Simulation summary

Within DFT (PBEsol), hexagonal HfTiN₂ (P6̄m2, hexagonal) is found to have a lowest optical phonon at the zone centre (negative if imaginary) of 194.8 cm⁻¹, a resistivity from phonons at 300 K (in the basal plane) of 26.74 μΩ cm, a resistivity from phonons at 300 K (along c) of 10.89 μΩ cm, an electron-phonon coupling constant λ of 0.337 and an electrons' mean free path at 300 K of 9.197 nm. Within DFT (PBEsol), rutile magnesium fluoride (P4₂/mnm, tetragonal) (+2% strain applied along the [001] axis) is found to have a lowest optical phonon at the zone centre (negative if imaginary) of 80.42 cm⁻¹, a mean lattice thermal conductivity at 300 K of 17.85 W/(m K), a lattice thermal conductivity across the c axis at 300 K of 15.16 W/(m K), a lattice thermal conductivity along the c axis at 300 K of 23.23 W/(m K) and a mean lattice thermal conductivity at 300 K with a single isotope of each element of 18.09 W/(m K). Experimentally, unstrained MgF2 (P42/mnm) has a thermal conductivity of 0.151 W/(cm K), or 15.1 W/(m K) (293 K), a thermal conductivity of 21 W/(m K) (single crystal, in the basal plane) and a thermal conductivity of 0.21 W/(cm K), or 21 W/(m K) (single crystal, along c, at 273 or 293 K). 4H-silicon carbide (+1% strain applied along the [112̄0] axis) was studied in MACE-MPA-0 (machine-learned potential), where its lowest optical phonon at the zone centre (negative if imaginary) equals 186.0 cm⁻¹. tetragonal lanthanum oxytelluride (La₂O₂Te) (I4/mmm, tetragonal) ((001) in-plane biaxial strain of +4.5%) was studied in DFT (PBEsol), where its lowest optical phonon at the zone centre (negative if imaginary) equals 58.02 cm⁻¹, its mean lattice thermal conductivity at 300 K equals 3.929 W/(m K), its lattice thermal conductivity across the c axis at 300 K equals 4.829 W/(m K), its lattice thermal conductivity along the c axis at 300 K equals 2.130 W/(m K) and its mean lattice thermal conductivity at 300 K with a single isotope of each element equals 3.973 W/(m K). Within rSCAN, trigonal BeZnS₂ (P3m1, trigonal) is found to have a lowest optical phonon at the zone centre (negative if imaginary) of 115.4 cm⁻¹. Within PBE+D3(BJ), 2H-SnS2 (P-3m1) (at 1.5 GPa) is found to have a lowest optical phonon at the zone centre (negative if imaginary) of 207.1 cm⁻¹. Within r2SCAN meta-GGA, trigonal Ag₂CuAl (P3m1, trigonal) is found to have a lowest optical phonon at the zone centre (negative if imaginary) of 56.61 cm⁻¹. Within DFT (PBEsol), Ni3Sn2Te2 (R-3m) is found to have a lowest optical phonon at the zone centre (negative if imaginary) of -49.06 cm⁻¹. trigonal HfWSi (P3m1, trigonal) was studied in PET-MAD-S 1.6 (machine-learned potential), where its lowest optical phonon at the zone centre (negative if imaginary) equals 110.3 cm⁻¹. Within DFT (PBEsol), CrB-type niobium monoboride (+0.5% strain applied along the [010] axis) is found to have a lowest optical phonon at the zone centre (negative if imaginary) of 229.5 cm⁻¹, an electron-phonon coupling constant λ of 0.234 and an electrons' mean free path at 300 K of 16.66 nm. B20 cobalt monosilicide ((001) in-plane biaxial strain of +1%) was studied in DFT (PBE), where its lowest optical phonon at the zone centre (negative if imaginary) equals 179.5 cm⁻¹. Within EAM (force field), tetragonal TaMo₂Pt (P4₂/mmc, tetragonal) is found to have a lowest optical phonon at the zone centre (negative if imaginary) of 87.34 cm⁻¹. Within DFT (PBEsol), cubic AuCuAl (F4̄3m, cubic) is found to have a lowest optical phonon at the zone centre (negative if imaginary) of 160.2 cm⁻¹. orthorhombic WTiN (Pmn2₁, orthorhombic) was studied in r2SCAN meta-GGA, where its lowest optical phonon at the zone centre (negative if imaginary) equals 128.2 cm⁻¹. Within PET-MAD-S 1.6 (machine-learned potential), tetragonal Al₃P₂As (I4̄m2, tetragonal) is found to have a lowest optical phonon at the zone centre (negative if imaginary) of 112.8 cm⁻¹, a mean lattice thermal conductivity at 300 K of 56.50 W/(m K), a lattice thermal conductivity across the c axis at 300 K of 64.18 W/(m K) and a mean lattice thermal conductivity at 300 K with a single isotope of each element of 56.50 W/(m K). tetragonal MgGa₂GeN₄ (I4̄, tetragonal) was studied in DFT (PBEsol), where its lowest optical phonon at the zone centre (negative if imaginary) equals 199.8 cm⁻¹, its mean electronic relative permittivity equals 5.579, its mean lattice thermal conductivity at 300 K equals 75.32 W/(m K), its lattice thermal conductivity across the c axis at 300 K equals 75.42 W/(m K), its lattice thermal conductivity along the c axis at 300 K equals 75.11 W/(m K) and its mean lattice thermal conductivity at 300 K with a single isotope of each element equals 81.97 W/(m K).